Calculated properties

Calculations on Ba6SrYb2Al6O18 (space group R-3m) (temperature: 600) with Boltzmann equation in r²SCAN yield a mean lattice thermal conductivity in r2SCAN at 600 K of 0.90 W/(m K), a lattice thermal conductivity in its worst direction at 600 K by the Boltzmann equation in r2SCAN of 0.81 W/(m K), a ratio of the best direction's lattice thermal conductivity to the worst's at 600 K by the Boltzmann equation in r2SCAN of 1.16, a mean width of the phonons, as a share of their frequency, at 600 K by the Boltzmann equation in r2SCAN of 7.40 % and a share of the lattice thermal conductivity that is tunnelling between modes at 600 K by the Boltzmann equation in r2SCAN of 56.00 %.

With Boltzmann equation in r²SCAN, we obtain for double perovskite La2MgHfO6 (temperature: 600) a mean lattice thermal conductivity in r2SCAN at 600 K of 2.23 W/(m K), a lattice thermal conductivity in its worst direction at 600 K by the Boltzmann equation in r2SCAN of 2.00 W/(m K), a ratio of the best direction's lattice thermal conductivity to the worst's at 600 K by the Boltzmann equation in r2SCAN of 1.18, a mean width of the phonons, as a share of their frequency, at 600 K by the Boltzmann equation in r2SCAN of 5.93 % and a share of the lattice thermal conductivity that is tunnelling between modes at 600 K by the Boltzmann equation in r2SCAN of 26.97 %.